Calculated properties

Sc3Cu2Al4 in C2/m by DFT (r2SCAN) → conventional cell volume (18 atoms) 312.8 Å³
SrNi2Ga5 in No. 71 by PET-OMat-S (machine-learned potential) → cell volume V 282.5 Å³, number of formula units Z 2, volume per atom 17.66 Å³
A15 V3Ir by DFT (r2SCAN) → conventional cell volume 108.0 Å³, number of atoms in the cell 8, volume per atom 13.50 Å³
MgIr2Sn2 in No. 164 by vdW-DF2 → volume of the unit cell (5 atoms) 107.2 Å³
CsO3Cl in No. 160 by PBE+D3(BJ) → volume of the unit cell (hexagonal axes, 15 atoms) 308.8 Å³
Mg2ZnO3 in No. 164 by DFT (PBEsol) → conventional cell volume (6 atoms) 56.84 Å³
LaCuSb in No. 187 by hybrid DFT (HSE06) → cell volume V 74.66 Å³, number of atoms in the cell 3, volume per atom 24.89 Å³
Sc8CAs3Se4 in R-3m by DFT (r2SCAN) → volume of the conventional unit cell (hexagonal axes) 936.5 Å³, number of atoms in the cell 48
BiAsTe3 in No. 62 by r2SCAN+D4 → unit cell volume (Z = 4) 668.8 Å³, volume per atom 33.44 Å³
Mg13GeTe7Se7 in No. 146 by HSEsol → volume of the conventional unit cell (hexagonal axes, Z = 3) 2476 Å³, volume per atom 29.48 Å³
RbCuO in No. 63 by r2SCAN+D4 → volume of the conventional unit cell (12 atoms) 278.3 Å³
Y3InN in No. 221 by AM05+U → unit-cell volume 108.1 Å³, number of atoms in the cell 5, volume per atom 21.61 Å³
Ba2Cu2O5 in No. 33 by r2SCAN+U+rVV10 → volume of the conventional unit cell 582.8 Å³, number of formula units Z 4
Cu2AuIn4 in No. 12 by DFT (r2SCAN) → unit cell volume (14 atoms) 288.1 Å³
BaAl4 in No. 139 by RPBE → cell volume 240.2 Å³, number of formula units Z 2, volume per atom 24.02 Å³
C4H6N2O4 in No. 2 by PET-MAD-S 1.6+D3(BJ) (machine-learned potential) → cell volume 281.9 Å³, number of formula units Z 2
Zr2CuGe in No. 123 by hybrid DFT (HSE06) → conventional cell volume (4 atoms) 71.50 Å³
La2PdAu in No. 11 by DFT (r2SCAN) → unit cell volume 212.7 Å³, number of atoms in the cell 8
Rb2KLuBr6 in No. 14 by r2SCAN+rVV10 → volume of the unit cell 716.8 Å³, number of formula units Z 2
MoZn5 in Cmmm by DFT (r2SCAN) → unit cell volume 168.5 Å³, number of formula units Z 2
ZrIrSn in No. 216 by DFT (r2SCAN) → unit cell volume (12 atoms) 257.5 Å³
HfSSe in No. 156 by PBE+D3(BJ) → unit cell volume 68.59 Å³, number of formula units Z 1
Sr2GeS4 in No. 4 by DFT (PBE) → cell volume V 366.9 Å³, number of atoms in the cell 14, volume per atom 26.21 Å³
B-V2O5 in C2/c by r2SCAN+rVV10 → volume of the conventional unit cell 281.7 Å³, number of atoms in the cell 28